Computed values

compound & symmetry & theory & result \\
\hline
HgPb$_2$S$_4$Sn & R-3m, No. 166 & hybrid DFT (HSE06) & unit-cell volume (hexagonal axes, 24 atoms) 588.7 Å³ \\
Ir$_5$Ni$_3$ & P-4m2, No. 115 & DFT (r2SCAN) & unit-cell volume 103.6 Å³; number of formula units Z 1 \\
CsLa$_2$Te$_3$ & R3m, No. 160 & DFT (r2SCAN) & unit-cell volume (hexagonal axes, 18 atoms) 727.0 Å³; volume per atom 40.39 Å³ \\
Pd$_{11}$Tl$_5$ & P4/mmm, No. 123 & DFT (r2SCAN) & unit-cell volume (Z = 1) 273.9 Å³ \\
AsGa$_3$N$_3$Sb & P3m1, No. 156 & SCAN+rVV10 & unit-cell volume (Z = 1) 125.8 Å³ \\
Ba2NbIrO6 & Fm-3m & SevenNet-l3i5 (machine-learned potential) & unit-cell volume 555.1 Å³; number of formula units Z 4 \\
Ba$_2$I$_2$Te & R-3m, No. 166 & r2SCAN+rVV10 & unit-cell volume (hexagonal axes) 716.2 Å³; number of formula units Z 3; volume per atom 47.75 Å³ \\
AsCaPZn$_2$ & P3m1, No. 156 & MACE-MPA-0 (machine-learned potential) & unit-cell volume (Z = 1) 102.5 Å³; volume per atom 20.50 Å³ \\